DFT results

When Hf5MnRh4 [P4/mmm] is calculated with r²SCAN, the reflectance at a wavelength of 450 nm is 43 %, the reflectance at a wavelength of 550 nm is 43 %, the reflectance at a wavelength of 633 nm is 50 % and the reflectance at a wavelength of 650 nm is 52 %. We ran r²SCAN on Sr2Pd3AgAs4 [P-4m2] and found that its reflectance at a wavelength of 450 nm is 21 %, its reflectance at a wavelength of 550 nm is 52 %, its reflectance at a wavelength of 633 nm is 62 % and its reflectance at a wavelength of 650 nm is 64 %. When Mg1 Sc1 Zn2 [Cmcm, No. 63] is calculated with r²SCAN, the reflectance at a wavelength of 450 nm is 50 %, the reflectance at a wavelength of 550 nm is 50 %, the reflectance at a wavelength of 633 nm is 57 % and the reflectance at a wavelength of 650 nm is 58 %. When Al1 Rh2 Zr1 [I4/mmm, No. 139] is calculated with r²SCAN, the reflectance at a wavelength of 450 nm is 39 %, the reflectance at a wavelength of 550 nm is 45 %, the reflectance at a wavelength of 633 nm is 48 % and the reflectance at a wavelength of 650 nm is 50 %. We ran r²SCAN on Mn1 Nb3 [Fm-3m, No. 225] and found that its reflectance at a wavelength of 450 nm is 57 %, its reflectance at a wavelength of 550 nm is 68 %, its reflectance at a wavelength of 633 nm is 69 % and its reflectance at a wavelength of 650 nm is 68 %. We ran r²SCAN on Pt4Cu3Al2 [P-3m1] and found that its reflectance at a wavelength of 450 nm is 51 %, its reflectance at a wavelength of 550 nm is 57 %, its reflectance at a wavelength of 633 nm is 64 % and its reflectance at a wavelength of 650 nm is 65 %. We ran r²SCAN on Ag5 O6 Pb2 [P-31m, No. 162] and found that its reflectance at a wavelength of 450 nm is 25 %, its reflectance at a wavelength of 550 nm is 27 %, its reflectance at a wavelength of 633 nm is 24 % and its reflectance at a wavelength of 650 nm is 24 %. We ran r²SCAN on hcp Y [P63/mmc] and found that its reflectance at a wavelength of 450 nm is 55 %, its reflectance at a wavelength of 550 nm is 54 %, its reflectance at a wavelength of 633 nm is 52 % and its reflectance at a wavelength of 650 nm is 50 %. We ran r2SCAN+rVV10 on Bi2 Ca2 Pd1 [C2/m, No. 12] and found that its reflectance at a wavelength of 450 nm is 38 %, its reflectance at a wavelength of 550 nm is 37 %, its reflectance at a wavelength of 633 nm is 39 % and its reflectance at a wavelength of 650 nm is 41 %. When Au1 Cu1 Ga1 Pd1 [Pmmm, No. 47] is calculated with r²SCAN, the reflectance at a wavelength of 450 nm is 51 %, the reflectance at a wavelength of 550 nm is 56 %, the reflectance at a wavelength of 633 nm is 56 % and the reflectance at a wavelength of 650 nm is 56 %. When Cu6 Pd1 Zn2 [C2/m, No. 12] is calculated with r²SCAN, the reflectance at a wavelength of 450 nm is 55 %, the reflectance at a wavelength of 550 nm is 66 %, the reflectance at a wavelength of 633 nm is 81 % and the reflectance at a wavelength of 650 nm is 84 %. We ran r²SCAN on Cu1 Hf4 N3 [R-3m, No. 166] and found that its reflectance at a wavelength of 450 nm is 65 %, its reflectance at a wavelength of 550 nm is 58 %, its reflectance at a wavelength of 633 nm is 64 % and its reflectance at a wavelength of 650 nm is 64 %. When Ag2AuZn4 [Cmmm] is calculated with r²SCAN, the reflectance at a wavelength of 450 nm is 65 %, the reflectance at a wavelength of 550 nm is 72 %, the reflectance at a wavelength of 633 nm is 80 % and the reflectance at a wavelength of 650 nm is 80 %. We ran r²SCAN on Ga5 Ir2 Y1 [Immm, No. 71] and found that its reflectance at a wavelength of 450 nm is 51 %, its reflectance at a wavelength of 550 nm is 55 %, its reflectance at a wavelength of 633 nm is 52 % and its reflectance at a wavelength of 650 nm is 52 %. We ran r²SCAN on Fe3Pt [Fm-3m] and found that its reflectance at a wavelength of 450 nm is 58 %, its reflectance at a wavelength of 550 nm is 57 %, its reflectance at a wavelength of 633 nm is 66 % and its reflectance at a wavelength of 650 nm is 68 %. We ran r²SCAN on MgAu2Sb [P4/mmm] and found that its reflectance at a wavelength of 450 nm is 66 %, its reflectance at a wavelength of 550 nm is 61 %, its reflectance at a wavelength of 633 nm is 57 % and its reflectance at a wavelength of 650 nm is 57 %. When Y2Ag3SnSe6 [C2/m] is calculated with r²SCAN, the reflectance at a wavelength of 450 nm is 33 %, the reflectance at a wavelength of 550 nm is 29 %, the reflectance at a wavelength of 633 nm is 28 % and the reflectance at a wavelength of 650 nm is 27 %. We ran r²SCAN on Al1 Pt1 Sr2 [Amm2, No. 38] and found that its reflectance at a wavelength of 450 nm is 50 %, its reflectance at a wavelength of 550 nm is 50 %, its reflectance at a wavelength of 633 nm is 51 % and its reflectance at a wavelength of 650 nm is 52 %. When Cu2 Si2 Y1 [P4/nmm, No. 129] is calculated with r²SCAN, the reflectance at a wavelength of 450 nm is 54 %, the reflectance at a wavelength of 550 nm is 50 %, the reflectance at a wavelength of 633 nm is 49 % and the reflectance at a wavelength of 650 nm is 50 %. When Mo3 S2 Se4 Te2 W1 [P3m1, No. 156] is calculated with r2SCAN+rVV10, the reflectance at a wavelength of 450 nm is 46 %, the reflectance at a wavelength of 550 nm is 44 %, the reflectance at a wavelength of 633 nm is 42 % and the reflectance at a wavelength of 650 nm is 42 %. When Ni2 Pd1 Y4 [I-42d, No. 122] is calculated with r²SCAN, the reflectance at a wavelength of 450 nm is 56 %, the reflectance at a wavelength of 550 nm is 54 %, the reflectance at a wavelength of 633 nm is 59 % and the reflectance at a wavelength of 650 nm is 60 %. We ran r²SCAN on Y2Ni2B2CN [P4mm] and found that its reflectance at a wavelength of 450 nm is 43 %, its reflectance at a wavelength of 550 nm is 42 %, its reflectance at a wavelength of 633 nm is 44 % and its reflectance at a wavelength of 650 nm is 45 %. We ran r²SCAN on Ba3 In4 Ir4 [I-43m, No. 217] and found that its reflectance at a wavelength of 450 nm is 41 %, its reflectance at a wavelength of 550 nm is 39 %, its reflectance at a wavelength of 633 nm is 49 % and its reflectance at a wavelength of 650 nm is 49 %. When Y4RhAl12 [Im-3m] is calculated with r²SCAN, the reflectance at a wavelength of 450 nm is 57 %, the reflectance at a wavelength of 550 nm is 57 %, the reflectance at a wavelength of 633 nm is 54 % and the reflectance at a wavelength of 650 nm is 54 %. We ran r²SCAN on Ga3 Ru2 Sr1 [Cmcm, No. 63] and found that its reflectance at a wavelength of 450 nm is 36 %, its reflectance at a wavelength of 550 nm is 49 %, its reflectance at a wavelength of 633 nm is 57 % and its reflectance at a wavelength of 650 nm is 59 %. We ran r²SCAN on BaPt2GeSi [P4/nmm] and found that its reflectance at a wavelength of 450 nm is 51 %, its reflectance at a wavelength of 550 nm is 61 %, its reflectance at a wavelength of 633 nm is 60 % and its reflectance at a wavelength of 650 nm is 61 %. We ran r²SCAN on Al4 Mg1 Sr2 Zn3 [P-4m2, No. 115] and found that its reflectance at a wavelength of 450 nm is 56 %, its reflectance at a wavelength of 550 nm is 56 %, its reflectance at a wavelength of 633 nm is 59 % and its reflectance at a wavelength of 650 nm is 58 %. We ran r²SCAN on In9 Mg2 Sr3 [Immm, No. 71] and found that its reflectance at a wavelength of 450 nm is 68 %, its reflectance at a wavelength of 550 nm is 65 %, its reflectance at a wavelength of 633 nm is 61 % and its reflectance at a wavelength of 650 nm is 61 %. We ran r2SCAN+rVV10 on Nb1 S4 Ti1 [C2/m, No. 12] and found that its reflectance at a wavelength of 450 nm is 23 %, its reflectance at a wavelength of 550 nm is 38 %, its reflectance at a wavelength of 633 nm is 40 % and its reflectance at a wavelength of 650 nm is 40 %. When γ2′-AuCd is calculated with r²SCAN, the reflectance at a wavelength of 450 nm is 82 %, the reflectance at a wavelength of 550 nm is 82 %, the reflectance at a wavelength of 633 nm is 79 % and the reflectance at a wavelength of 650 nm is 78 %. We ran r²SCAN on Zn2Ga5 [C2/c] and found that its reflectance at a wavelength of 450 nm is 84 %, its reflectance at a wavelength of 550 nm is 82 %, its reflectance at a wavelength of 633 nm is 81 % and its reflectance at a wavelength of 650 nm is 82 %. When UNiC2 [P4/nmm] is calculated with r²SCAN, the reflectance at a wavelength of 450 nm is 48 %, the reflectance at a wavelength of 550 nm is 49 %, the reflectance at a wavelength of 633 nm is 53 % and the reflectance at a wavelength of 650 nm is 54 %.